Calculated properties

r2SCAN gives CuCoZnGa (F-43m) a unit cell volume (Z = 4) of 198.4 Å³.
HSE06 predicts that CdZnTe2 (Pmn21) has a unit cell volume (8 atoms) of 255.9 Å³.
r2SCAN predicts that LiNiFeV2O8 (P-1, No. 2) has a unit cell volume of 137.0 Å³ and a number of formula units Z of 1.
r2SCAN+SOC predicts that Y3Se2SF3 (R32) has a unit cell volume (hexagonal axes, 27 atoms) of 480.8 Å³.
r2SCAN+rVV10 predicts that PbIBr (Pnma, No. 62) has a unit cell volume (Z = 4) of 403.7 Å³.
rev-vdW-DF2 predicts that Er2CdS4 (Fd-3m) has a unit cell volume of 1380 Å³ and a number of atoms in the cell of 56.
PET-MAD-S 1.6 (machine-learned potential) gives cuprostibite (Cu2Sb) a unit cell volume (6 atoms) of 96.81 Å³ and a volume per atom of 16.13 Å³.
PBEsol predicts that LiCu2Al (Fm-3m) has a unit cell volume (16 atoms) of 197.1 Å³.
BEEF-vdW gives IrS2 (Pnma, No. 62) a unit cell volume of 415.0 Å³ and a number of formula units Z of 8.
r2SCAN+D3(BJ) predicts that Zr3TiP2Se4 (Pm, No. 6) has a unit cell volume of 214.5 Å³ and a number of formula units Z of 1.
r2SCAN gives Nb3V2Ge3 (P63/mcm) a unit cell volume (16 atoms) of 247.0 Å³.
PBEsol gives TiNb2Mo4Al (R-3m, No. 166) a unit cell volume (hexagonal axes, Z = 3) of 377.5 Å³.